We ran PET-OMAD-S (machine-learned potential) on RbKH4N2 [#6] and found that its conventional cell volume is 111.0 Å³, its number of atoms in the cell is 8 and its volume per atom is 13.87 Å³. When Na2ZrF6 [P-31m] is calculated with r²SCAN0, the conventional cell volume is 122.8 Å³, the number of atoms in the cell is 9 and the volume per atom is 13.64 Å³. We ran r²SCAN+U on TlMoF6 [C2/m] and found that its conventional cell volume is 266.1 Å³, its number of formula units Z is 2 and its volume per atom is 16.63 Å³. We ran PET-OMAD-S (machine-learned potential) on Au2Ga [#139] (remark: doubtful: it relaxed to a cell whose proportions differ from the given one's by over 8%) and found that its conventional cell volume (6 atoms) is 101.1 Å³. When LaRhH6 [#166] is calculated with PET-OMAD-S (machine-learned potential) (remark: doubtful: it relaxed to a cell whose proportions differ from the given one's by over 8%), the conventional cell volume (hexagonal axes, 24 atoms) is 223.5 Å³. When CoGe3 [Cmmm] is calculated with r²SCAN, the conventional cell volume (Z = 2) is 127.8 Å³. When BaAu2 [#191] is calculated with LDA, the conventional cell volume (Z = 1) is 79.73 Å³. We ran r²SCAN on VMo2Mn5B2 [#127] and found that its conventional cell volume (20 atoms) is 226.0 Å³. We ran MACE-MPA-0 (machine-learned potential) on MgCd3Zn2Te6 [#8] and found that its conventional cell volume (24 atoms) is 818.3 Å³ and its volume per atom is 34.09 Å³. When Ru2Ni3Cu2 [#166] is calculated with r²SCAN, the conventional cell volume (hexagonal axes) is 251.0 Å³ and the number of atoms in the cell is 21. When HfTiSi2O8 [#119] is calculated with SevenNet-l3i5 (machine-learned potential), the conventional cell volume (24 atoms) is 251.9 Å³. We ran AM05 on AsNbSe4 [#65] and found that its conventional cell volume is 290.3 Å³, its number of formula units Z is 2 and its volume per atom is 24.19 Å³.